Computed values

DFT (r2SCAN) run on In8TeSeS2 (Cm) finished: conventional cell volume = 650.5 Å³, number of formula units Z = 2
SevenNet-l3i5 (machine-learned potential) run on AlCu2Si (Fm-3m) finished: volume of the unit cell = 208.4 Å³, number of atoms in the cell = 16, volume per atom = 13.03 Å³
DFT (r2SCAN) run on Zn7Cu2 (P-31m) finished: cell volume V = 119.4 Å³, number of formula units Z = 1
hybrid DFT (HSE06) run on Cu2CaS2 (P-3m1) finished: volume of the unit cell = 87.37 Å³, number of atoms in the cell = 5
DFT (r2SCAN) run on In3Cu (P3m1) finished: volume of the conventional unit cell = 267.4 Å³, number of formula units Z = 3, volume per atom = 22.28 Å³
r2SCAN+U run on Fe7As6O24 (P-1) finished: unit-cell volume = 454.4 Å³, number of atoms in the cell = 37, volume per atom = 12.28 Å³
r2SCAN-L run on D022 Ni3V (I4/mmm) finished: unit cell volume = 88.38 Å³, number of atoms in the cell = 8
DFT (r2SCAN) run on Cd2NiY3 (P-3m1) finished: unit-cell volume (Z = 1) = 142.3 Å³